Calculated properties

At the r2SCAN level, NaAg<sub>2</sub>Bi (P6/mmm) shows a magnetic moment per formula unit of 0.00 μB.
According to r2SCAN, NdErNi (Cmcm) (remark: 4f moments left out) has a total spin moment of 0.00 μB/formula unit.